| Formula | Symmetry | Method | Remark | Result |
|---|---|---|---|---|
| monoclinic PtSe₄ | #14 | r2SCAN+SOC | The undoped crystal's own electrons and holes change the coefficient by 10 μV/K or more up to 10²¹ per cm³ at 300 K, up to 10²¹ at 600 K and up to 10²¹ at 900 K, and the second set's often at heavier doping and lower temperature too. Those values, of which some even have their sign reversed, hang on the overlap, and on giving electrons and holes the same relaxation time. r2SCAN can close a real gap. HSE06 gives these bands no gap | undoped conductivity over relaxation time (best conducting, 300 K) 50 ×10¹⁸ per Ω m s; undoped conductivity over relaxation time (best conducting, 600 K) 54 ×10¹⁸ per Ω m s; undoped conductivity over relaxation time (best conducting, 900 K) 60 ×10¹⁸ per Ω m s; undoped conductivity over relaxation time (second, 300 K) 47 ×10¹⁸ per Ω m s; undoped conductivity over relaxation time (second, 600 K) 50 ×10¹⁸ per Ω m s; undoped conductivity over relaxation time (second, 900 K) 54 ×10¹⁸ per Ω m s |
| TlSmSe2 | R-3m | HSE06 | - | undoped conductivity over relaxation time (900 K) 0.00030 ×10¹⁸ per Ω m s |
| ScSiSe3 | R-3 | r2SCAN+SOC | The undoped crystal's own electrons and holes change the coefficient by 10 μV/K or more up to 10¹⁸ per cm³ at 900 K, and the second set's often at heavier doping and lower temperature too. Those values hang on the gap, and on giving electrons and holes the same relaxation time. r2SCAN usually makes a gap too narrow. HSE06 gives these bands a gap of 2.02 eV | undoped conductivity over relaxation time (900 K) 0.0028 ×10¹⁸ per Ω m s |
| stibnite Sb2S3 | Pnma | r2SCAN+SOC | - | undoped conductivity over relaxation time (900 K) 0.0017 ×10¹⁸ per Ω m s |
| monoclinic GaAgOS | #14 | r2SCAN+SOC | The undoped crystal's own electrons and holes change the coefficient by 10 μV/K or more up to 10¹⁸ per cm³ at 900 K, and the second set's often at heavier doping and lower temperature too. Those values hang on the gap, and on giving electrons and holes the same relaxation time. r2SCAN usually makes a gap too narrow. HSE06 gives these bands a gap of 1.91 eV | undoped conductivity over relaxation time (900 K) 0.0064 ×10¹⁸ per Ω m s |
| triclinic Ba₂Se₃S | #1 | HSE06+SOC | - | undoped conductivity over relaxation time (900 K) 0.00098 ×10¹⁸ per Ω m s |
| hexagonal BeNaSb | #194 | r2SCAN+SOC | The undoped crystal's own electrons and holes change the coefficient by 10 μV/K or more up to 10¹⁸ per cm³ at 900 K, and the second set's often at heavier doping and lower temperature too. Those values hang on the gap, and on giving electrons and holes the same relaxation time. r2SCAN usually makes a gap too narrow. HSE06 gives these bands a gap of 1.27 eV | undoped conductivity over relaxation time (a, 600 K) 0.00074 ×10¹⁸ per Ω m s; undoped conductivity over relaxation time (a, 900 K) 0.037 ×10¹⁸ per Ω m s; undoped conductivity over relaxation time (c, 900 K) 0.014 ×10¹⁸ per Ω m s |
| rhombohedral La₂GeI₂ | #166 | HSE06+SOC | - | undoped conductivity over relaxation time (300 K) 4e-05 ×10¹⁸ per Ω m s; undoped conductivity over relaxation time (600 K) 0.045 ×10¹⁸ per Ω m s; undoped conductivity over relaxation time (900 K) 0.60 ×10¹⁸ per Ω m s |
| tetragonal BaSeS₂ | #113 | r2SCAN+SOC | - | undoped conductivity over relaxation time (a, 900 K) 0.00047 ×10¹⁸ per Ω m s; undoped conductivity over relaxation time (c, 900 K) 0.00031 ×10¹⁸ per Ω m s |
| alpha-Na2S2 | P-62m | HSE06+SOC | - | undoped conductivity over relaxation time (a, 900 K) 1.8e-05 ×10¹⁸ per Ω m s; undoped conductivity over relaxation time (c, 900 K) 0.00027 ×10¹⁸ per Ω m s |
| AlSiSe | R-3m | HSE06+SOC | - | undoped conductivity over relaxation time (900 K) 0.00020 ×10¹⁸ per Ω m s |
| monoclinic Sn₂Zn₂Sb₃As | #5 | HSE06+SOC | - | undoped conductivity over relaxation time (300 K) 0.00070 ×10¹⁸ per Ω m s; undoped conductivity over relaxation time (600 K) 0.063 ×10¹⁸ per Ω m s; undoped conductivity over relaxation time (900 K) 0.42 ×10¹⁸ per Ω m s |
| Cu2HgGeTe2S2 | Fmm2 | r2SCAN+SOC | The undoped crystal's own electrons and holes change the coefficient by 10 μV/K or more up to 10²⁰ per cm³ at 300 K, up to 10²⁰ at 600 K and up to 10²¹ at 900 K, and the second set's often at heavier doping and lower temperature too. Those values, of which some even have their sign reversed, hang on the overlap, and on giving electrons and holes the same relaxation time. r2SCAN can close a real gap. HSE06 gives these bands a gap of 0.40 eV | undoped conductivity over relaxation time (300 K) 2.4 ×10¹⁸ per Ω m s; undoped conductivity over relaxation time (600 K) 4.5 ×10¹⁸ per Ω m s; undoped conductivity over relaxation time (900 K) 7.8 ×10¹⁸ per Ω m s |
| rhombohedral aluminum monoxycarbide (Al₂CO) | #166 | HSE06+SOC | - | undoped conductivity over relaxation time (900 K) 0.00014 ×10¹⁸ per Ω m s |
| orthorhombic HfSc₂S₅ | #63 | r2SCAN+SOC | - | undoped conductivity over relaxation time (900 K) 0.00017 ×10¹⁸ per Ω m s |
| high-pressure orthorhombic iron tetraphosphide | - | r2SCAN+SOC | The undoped crystal's own electrons and holes change the coefficient by 10 μV/K or more up to 10¹⁸ per cm³ at 900 K, and the second set's often at heavier doping and lower temperature too. Those values hang on the gap, and on giving electrons and holes the same relaxation time. r2SCAN usually makes a gap too narrow. HSE06 gives these bands a gap of 1.81 eV | undoped conductivity over relaxation time (a, 600 K) 0.00028 ×10¹⁸ per Ω m s; undoped conductivity over relaxation time (a, 900 K) 0.018 ×10¹⁸ per Ω m s; undoped conductivity over relaxation time (b, 600 K) 0.00017 ×10¹⁸ per Ω m s; undoped conductivity over relaxation time (b, 900 K) 0.012 ×10¹⁸ per Ω m s; undoped conductivity over relaxation time (c, 600 K) 0.00034 ×10¹⁸ per Ω m s; undoped conductivity over relaxation time (c, 900 K) 0.024 ×10¹⁸ per Ω m s |
| CdAl4As4Se | R3m | r2SCAN+SOC | - | undoped conductivity over relaxation time (900 K) 7.9e-05 ×10¹⁸ per Ω m s |
| tetragonal CdCuAgSiSe₄ | #82 | r2SCAN+SOC | The undoped crystal's own electrons and holes change the coefficient by 10 μV/K or more up to 10¹⁸ per cm³ at 600 K and up to 10¹⁹ at 900 K, and the second set's often at heavier doping and lower temperature too. Those values, of which some even have their sign reversed, hang on the gap, and on giving electrons and holes the same relaxation time. r2SCAN usually makes a gap too narrow. HSE06 gives these bands a gap of 1.32 eV | undoped conductivity over relaxation time (a, 600 K) 0.011 ×10¹⁸ per Ω m s; undoped conductivity over relaxation time (a, 900 K) 0.18 ×10¹⁸ per Ω m s; undoped conductivity over relaxation time (c, 600 K) 0.0098 ×10¹⁸ per Ω m s; undoped conductivity over relaxation time (c, 900 K) 0.15 ×10¹⁸ per Ω m s |
| BaCaAs2 | P-6m2 | r2SCAN+SOC | The undoped crystal's own electrons and holes change the coefficient by 10 μV/K or more up to 10¹⁸ per cm³ at 300 K, up to 10¹⁹ at 600 K and up to 10²⁰ at 900 K, and the second set's often at heavier doping and lower temperature too. Those values, of which some even have their sign reversed, hang on the gap, and on giving electrons and holes the same relaxation time. r2SCAN usually makes a gap too narrow. HSE06 gives these bands a gap of 0.44 eV | undoped conductivity over relaxation time (300 K) 0.084 ×10¹⁸ per Ω m s; undoped conductivity over relaxation time (600 K) 0.93 ×10¹⁸ per Ω m s; undoped conductivity over relaxation time (900 K) 2.8 ×10¹⁸ per Ω m s |
| Ge7Si25 | P1 | HSE06+SOC | - | undoped conductivity over relaxation time (600 K) 0.00047 ×10¹⁸ per Ω m s; undoped conductivity over relaxation time (900 K) 0.024 ×10¹⁸ per Ω m s |
| monoclinic AuGe₂S₂ | #12 | HSE06+SOC | - | undoped conductivity over relaxation time (third, 300 K) 12 ×10¹⁸ per Ω m s; undoped conductivity over relaxation time (third, 600 K) 10 ×10¹⁸ per Ω m s; undoped conductivity over relaxation time (third, 900 K) 9.7 ×10¹⁸ per Ω m s |
| monoclinic Sn₂Mg₃Ba | #12 | r2SCAN+SOC | The undoped crystal's own electrons and holes change the coefficient by 10 μV/K or more up to 10²¹ per cm³ at 300 K, up to 10²¹ at 600 K and up to 10²¹ at 900 K, and the second set's often at heavier doping and lower temperature too. Those values hang on the overlap, and on giving electrons and holes the same relaxation time. r2SCAN can close a real gap. HSE06 gives these bands no gap | undoped conductivity over relaxation time (best conducting, 300 K) 120 ×10¹⁸ per Ω m s; undoped conductivity over relaxation time (best conducting, 600 K) 120 ×10¹⁸ per Ω m s; undoped conductivity over relaxation time (best conducting, 900 K) 130 ×10¹⁸ per Ω m s; undoped conductivity over relaxation time (second, 300 K) 54 ×10¹⁸ per Ω m s; undoped conductivity over relaxation time (second, 600 K) 56 ×10¹⁸ per Ω m s; undoped conductivity over relaxation time (second, 900 K) 62 ×10¹⁸ per Ω m s |
| BaSr3Sb2O | I4mm | HSE06+SOC | - | undoped conductivity over relaxation time (a, 600 K) 9.1e-05 ×10¹⁸ per Ω m s; undoped conductivity over relaxation time (a, 900 K) 0.0061 ×10¹⁸ per Ω m s; undoped conductivity over relaxation time (c, 600 K) 1.1e-05 ×10¹⁸ per Ω m s; undoped conductivity over relaxation time (c, 900 K) 0.00076 ×10¹⁸ per Ω m s |
| monoclinic Mo₂InCuO₈ | #15 | HSE06+SOC | - | undoped conductivity over relaxation time (best conducting, 600 K) 0.00019 ×10¹⁸ per Ω m s; undoped conductivity over relaxation time (best conducting, 900 K) 0.013 ×10¹⁸ per Ω m s; undoped conductivity over relaxation time (second, 600 K) 0.00013 ×10¹⁸ per Ω m s; undoped conductivity over relaxation time (second, 900 K) 0.0082 ×10¹⁸ per Ω m s; undoped conductivity over relaxation time (third, 600 K) 8e-05 ×10¹⁸ per Ω m s; undoped conductivity over relaxation time (third, 900 K) 0.0060 ×10¹⁸ per Ω m s |
| 3R-tantalum carbosulfide | - | r2SCAN+SOC | The undoped crystal's own electrons and holes change the coefficient by 10 μV/K or more up to 10²¹ per cm³ at 300 K, up to 10²¹ at 600 K and up to 10²¹ at 900 K, and the second set's often at heavier doping and lower temperature too. Those values, of which some even have their sign reversed, hang on the overlap, and on giving electrons and holes the same relaxation time. r2SCAN can close a real gap | undoped conductivity over relaxation time (300 K) 340 ×10¹⁸ per Ω m s; undoped conductivity over relaxation time (600 K) 340 ×10¹⁸ per Ω m s; undoped conductivity over relaxation time (900 K) 330 ×10¹⁸ per Ω m s |
| PdSe2 | C2/c | r2SCAN+SOC | The undoped crystal's own electrons and holes change the coefficient by 10 μV/K or more up to 10¹⁹ per cm³ at 300 K, up to 10²⁰ at 600 K and up to 10²¹ at 900 K, and the second set's often at heavier doping and lower temperature too. Those values, of which some even have their sign reversed, hang on the gap, and on giving electrons and holes the same relaxation time. r2SCAN usually makes a gap too narrow. HSE06 gives these bands a gap of 0.71 eV | undoped conductivity over relaxation time (best conducting, 300 K) 0.85 ×10¹⁸ per Ω m s; undoped conductivity over relaxation time (best conducting, 600 K) 9.4 ×10¹⁸ per Ω m s; undoped conductivity over relaxation time (best conducting, 900 K) 25 ×10¹⁸ per Ω m s; undoped conductivity over relaxation time (second, 300 K) 0.42 ×10¹⁸ per Ω m s; undoped conductivity over relaxation time (second, 600 K) 4.9 ×10¹⁸ per Ω m s; undoped conductivity over relaxation time (second, 900 K) 14 ×10¹⁸ per Ω m s |
| monoclinic InAg₅F₈ | #12 | r2SCAN+SOC | The undoped crystal's own electrons and holes change the coefficient by 10 μV/K or more up to 10¹⁸ per cm³ at 600 K and up to 10²⁰ at 900 K, and the second set's often at heavier doping and lower temperature too. Those values, of which some even have their sign reversed, hang on the gap, and on giving electrons and holes the same relaxation time. r2SCAN usually makes a gap too narrow. HSE06 gives these bands a gap of 2.23 eV; The holes are so heavy that they may hop rather than move in bands, which the calculation assumes | undoped conductivity over relaxation time (600 K) 0.0056 ×10¹⁸ per Ω m s; undoped conductivity over relaxation time (900 K) 0.14 ×10¹⁸ per Ω m s |
| rhombohedral Bi₂Ge₃Te₆ | #166 | HSE06+SOC | - | undoped conductivity over relaxation time (300 K) 0.038 ×10¹⁸ per Ω m s; undoped conductivity over relaxation time (600 K) 0.79 ×10¹⁸ per Ω m s; undoped conductivity over relaxation time (900 K) 2.6 ×10¹⁸ per Ω m s |
| monoclinic indium antimonate (InSbO₄) | #14 | r2SCAN+SOC | - | undoped conductivity over relaxation time (900 K) 0.00019 ×10¹⁸ per Ω m s |
| monoclinic InSbS | #12 | HSE06+SOC | - | undoped conductivity over relaxation time (best conducting, 900 K) 0.0017 ×10¹⁸ per Ω m s; undoped conductivity over relaxation time (second, 900 K) 0.0015 ×10¹⁸ per Ω m s; undoped conductivity over relaxation time (third, 900 K) 0.0015 ×10¹⁸ per Ω m s |
| trigonal Zn₂Ba₂O₂TeSe | #156 | HSE06+SOC | - | undoped conductivity over relaxation time (900 K) 0.00016 ×10¹⁸ per Ω m s |
| Bi2TeSe2 | R3m | HSE06+SOC | - | undoped conductivity over relaxation time (300 K) 0.25 ×10¹⁸ per Ω m s; undoped conductivity over relaxation time (600 K) 1.0 ×10¹⁸ per Ω m s; undoped conductivity over relaxation time (900 K) 2.5 ×10¹⁸ per Ω m s |